DFT results

Calculations on Ba3PtO4 [I4/mmm] (-1% biaxial strain in the (001) plane) with DFT-HSE06 yield a lowest zone-centre optic mode frequency (negative when imaginary) of -31.31 cm⁻¹. With PET-OMAD-S (machine-learned potential), we obtain for KLiHgSe₂ [I4̄m2] a lowest zone-centre optic mode frequency (negative when imaginary) of 55.11 cm⁻¹.